| compound | space group | theory | remark | result |
|---|---|---|---|---|
| orthorhombic Y2Fe2AlSb | Amm2, #38 | DFT (r2SCAN) | another spin order may be lower | magnetic moment 4.04 μB per formula unit |
| Y2MnCrO6 | P21/c | r2SCAN+U | - | net moment per formula unit 0.00 μB |
| LuAuAl | P-62m | DFT (r2SCAN) | - | magnetic moment 0.00 μB/formula unit |
| orthorhombic La3SbTe2 | Immm, #71 | r2SCAN+rVV10 | - | total magnetic moment per formula unit 0.00 μB |
| Li3ScCl6 | C2 | DFT (r2SCAN) | - | magnetic moment per formula unit 0.00 μB |
| cubic RuCoCuAl | F-43m, #216 | DFT (r2SCAN) | another spin order may be lower | net moment per formula unit 2.06 μB |
| monoclinic BiMgFeO5 | P2_1/c, #14 | r2SCAN+U | - | net moment per formula unit 0.00 μB |
| trigonal ThBeAlH | P3m1, #156 | DFT (r2SCAN) | - | total spin moment 0.00 μB per formula unit |
| monoclinic MnFeNi10 | C2/m, #12 | DFT-PBEsol | another spin order may be lower | total magnetic moment 11.88 μB per formula unit |
| orthorhombic ZrCrSb | Pnma, #62 | DFT-PBEsol | - | magnetic moment per formula unit 0.00 μB |
| monoclinic Ag4CrFe3O8 | C2/m, #12 | DFT (r2SCAN) | another spin order may be lower | magnetic moment 2.00 μB/formula unit |
| cubic HgRh2S4 | Fd-3m, #227 | DFT (r2SCAN) | - | net magnetic moment per formula unit 0.00 μB |
| cubic cesium hexafluorobismuthate (CsBiF6) | Fm-3m, #225 | DFT (r2SCAN) | - | total spin moment per formula unit 0.00 μB |
| Fe2NiPt4Cu | P4mm | DFT (r2SCAN) | - | total spin moment 8.73 μB per formula unit |
| monoclinic Ba2YNpS6 | P2_1/c, #14 | r2SCAN+rVV10 | - | net moment per formula unit 0.00 μB |
| monoclinic MnOF2 | P2_1/c, #14 | DFT-PBEsol | other calculations of this phase find no net moment | magnetic moment 4.0 μB per formula unit |